First-principles data

| Formula | Symmetry | Theory | States at the Fermi level per eV per atom of its element (Ge 4p) |
|---|---|---|---|
| Cu2CeLaGe2 | P-3m1 | r²SCAN | 0.094 |